## tetragonal Al5N6Sc (No. 115), +1.6% biaxial strain in the (110) plane
MS1 results
energy relative to the unstrained cell: 4.011 meV/atom
mean in-plane stress, positive in tension: 3.759 GPa

## La6IrO12 (R-3), +2.4% uniaxial strain along [0001]
MACE-MPA-0+D3(BJ) (machine-learned potential) results
energy relative to the unstrained cell: 3.704 meV/atom
uniaxial stress, positive in tension: 3.027 GPa

## rhombohedral AsGa5PSb3 (No. 160), +1.5% uniaxial strain along [11-20]
HSE results
energy relative to the unstrained cell: 1.858 meV/atom
uniaxial stress, positive in tension: 1.486 GPa

## α-zinc pyrovanadate, +2% biaxial strain in the (001) plane
GGA-PBEsol results
energy relative to the unstrained cell: 3.184 meV/atom
mean in-plane stress, positive in tension: 1.955 GPa

## L21 AlCo2Ti, +2.4% biaxial strain in the (001) plane
EAM (force field) results
energy relative to the unstrained cell: -0.144 meV/atom
mean in-plane stress, positive in tension: 0.263 GPa

## rhombohedral BrIPb (No. 166), -2% biaxial strain in the (0001) plane
rVV10 results
energy relative to the unstrained cell: 2.647 meV/atom
mean in-plane stress, positive in tension: -0.556 GPa

## Sc2AlF9 (P-3m1), -2.4% biaxial strain in the (0001) plane
DFT-LDA results
energy relative to the unstrained cell: 6.031 meV/atom
mean in-plane stress, positive in tension: -2.832 GPa

## monoclinic AgCsKSb (No. 11), -3.6% biaxial strain in the (001) plane
GGA-PBEsol results
energy relative to the unstrained cell: 5.621 meV/atom
mean in-plane stress, positive in tension: -0.676 GPa

## tetragonal ordered Sn0.25Si0.75 (No. 115), -3% uniaxial strain along [100]
GFN1-xTB (tight binding) results
energy relative to the unstrained cell: 6.196 meV/atom
uniaxial stress, positive in tension: -2.799 GPa

## rhombohedral BrCl2Rb (No. 166), +2% biaxial strain in the (0001) plane
PET-OMAD-S (machine-learned potential) results
energy relative to the unstrained cell: 1.924 meV/atom
mean in-plane stress, positive in tension: 0.486 GPa

## La2Zr2O7 (Fd-3m), +2.4% biaxial strain in the (111) plane
r2SCAN+SOC results
energy relative to the unstrained cell: 15.63 meV/atom
mean in-plane stress, positive in tension: 6.980 GPa

## rhombohedral Be2S5Zn3 (No. 160), -1.2% uniaxial strain along [0001]
r²SCAN results
energy relative to the unstrained cell: 1.257 meV/atom
uniaxial stress, positive in tension: -1.794 GPa

## monoclinic C12H16CdN2S8 (No. 12), +1.6% biaxial strain in the (010) plane, other dimensions held
rVV10 results
energy relative to the unstrained cell: 0.882 meV/atom
mean in-plane stress, positive in tension: 0.597 GPa

## orthorhombic CGe3PbSi3 (No. 25), +3.6% biaxial strain in the (100) plane
HSE results
energy relative to the unstrained cell: 31.12 meV/atom
mean in-plane stress, positive in tension: 6.418 GPa

## trigonal Fe2Si (diiron silicide) (No. 164), +1.5% shear strain between [0001] and [11-20]
CHGNet 0.3.0 (machine-learned potential) results
energy relative to the unstrained cell: 0.191 meV/atom
shear stress: 0.385 GPa

## Mn2Ge (P63/mmc), -3% uniaxial strain along [0001], other dimensions held
mBEEF results
remark: doubtful
energy relative to the unstrained cell: 8.432 meV/atom
uniaxial stress, positive in tension: -4.047 GPa

## AgSnGaF6 (P3), -1.5% biaxial strain in the (0001) plane
r2SCAN+rVV10 results
energy relative to the unstrained cell: 2.823 meV/atom
mean in-plane stress, positive in tension: -1.883 GPa

## C6H11NO2 (P-1), +1.5% uniaxial strain along [010], other dimensions held
rVV10 results
energy relative to the unstrained cell: 0.051 meV/atom

## orthorhombic RbHS (rubidium bisulfide) (No. 63), -2% biaxial strain in the (001) plane
r²SCAN results
energy relative to the unstrained cell: 1.506 meV/atom
mean in-plane stress, positive in tension: -0.475 GPa

## rhombohedral ordered Mg0.6Zn0.4O (No. 166), -1.6% biaxial strain in the (0001) plane
PET-OMAD-S (machine-learned potential) results
energy relative to the unstrained cell: 6.061 meV/atom
mean in-plane stress, positive in tension: -6.483 GPa

## orthorhombic ordered Cd0.5Zn0.5Te (No. 25), -1% biaxial strain in the (001) plane
r²SCAN results
energy relative to the unstrained cell: 1.047 meV/atom
mean in-plane stress, positive in tension: -0.534 GPa

## tetragonal ordered In0.5Ga0.5Sb (No. 115), +1.8% shear strain between [110] and [001]
r2SCAN+D3(BJ)+SOC results
energy relative to the unstrained cell: 0.993 meV/atom
shear stress: 0.578 GPa

## rhombohedral ZnSiO3 (zinc metasilicate) (No. 155), -0.5% biaxial strain in the (0001) plane
SevenNet-l3i5 (machine-learned potential) results
energy relative to the unstrained cell: 0.644 meV/atom
mean in-plane stress, positive in tension: -2.255 GPa

## rhombohedral ordered Cd0.2Zn0.8Se (No. 160), -0.75% biaxial strain in the (0001) plane
PET-MAD-S 1.6 (machine-learned potential) results
energy relative to the unstrained cell: 0.900 meV/atom
mean in-plane stress, positive in tension: -0.834 GPa

## tetragonal Al4Co3Pt (No. 123), +0.75% uniaxial strain along [110]
PET-MAD-S 1.6 (machine-learned potential) results
energy relative to the unstrained cell: 0.295 meV/atom
uniaxial stress, positive in tension: 0.967 GPa

## rhombohedral AlInS3 (No. 160), +2.25% biaxial strain in the (0001) plane, other dimensions held
PET-OMat-S+D3(BJ) (machine-learned potential) results
energy relative to the unstrained cell: 9.482 meV/atom
mean in-plane stress, positive in tension: 3.035 GPa

## Ba4PbO5 (I4), +3% biaxial strain in the (001) plane
PET-OMat-S (machine-learned potential) results
energy relative to the unstrained cell: 13.78 meV/atom
mean in-plane stress, positive in tension: 3.180 GPa

## In5Ga3As5Sb3 (R3m), +2.4% biaxial strain in the (0001) plane
r²SCAN results
energy relative to the unstrained cell: 11.40 meV/atom
mean in-plane stress, positive in tension: 2.474 GPa

## MgCu2GeSe4 (I-42m), +3% uniaxial strain along [001], other dimensions held
r²SCAN results
energy relative to the unstrained cell: 4.982 meV/atom
uniaxial stress, positive in tension: 2.309 GPa

## K3TeO3F3 (R3), +3% biaxial strain in the (0001) plane
SevenNet-l3i5+D3(BJ) (machine-learned potential) results
energy relative to the unstrained cell: 6.091 meV/atom
mean in-plane stress, positive in tension: 1.839 GPa

## chalcostibite copper antimony disulphide, +3.6% uniaxial strain along [100]
r2SCAN+D3(BJ) results
energy relative to the unstrained cell: 8.229 meV/atom
uniaxial stress, positive in tension: 3.534 GPa

## monoclinic O4PtSi2 (No. 14), -2% uniaxial strain along [100]
r2SCAN+rVV10 results
energy relative to the unstrained cell: 4.540 meV/atom
uniaxial stress, positive in tension: -6.757 GPa